Computed values

We ran r2SCAN+rVV10 on LiOTf (LiCSO3F3) in P21/c and found that its Bader volume averaged over Li sites is 3.1 Å3, its Bader volume averaged over C sites is 3.2 Å3, its Bader volume averaged over S sites is 4.8 Å3, its Bader volume averaged over O sites is 18.6 Å3 and its Bader volume averaged over F sites is 15.2 Å3. When Sr2Pt4In3Ge in P-4m2 is calculated with r²SCAN, the Ge quadrupolar coupling constant C_Q (absolute value) is 9.57 MHz and the highest ν_NQR(Ge) is 1.59 MHz.